Simulation summary

HfNiLa2O6(010) surface (P2_1/c, no. 14); r²SCAN (remark: on (010), next to La, Ni and O); r2SCAN dissociative adsorption energy of H2 (adjacent fragments): -0.75 eV